Simulation summary

Calculations on Cr2F6Rb (No. 225) with r2SCAN yield a density of 3.93 g/cm³, a cohesive energy of 4.42 eV/atom and a states at Fermi level of 0.254 per eV per atom. Calculations on KO2Rh (No. 166) with PBEsol (remark: doubtful) yield a hole mass (harmonic mean over directions) of 8.788 m_e.